Calculations on B2 SbIn with DFT-PBE yield a unit cell volume (Z = 1) of 55.00 Å³.
With MACE-MPA-0 (machine-learned potential), we obtain for Sc2Zr2Cu (space group I4/mmm) a volume of the unit cell of 209.6 Å³ and a number of formula units Z of 2.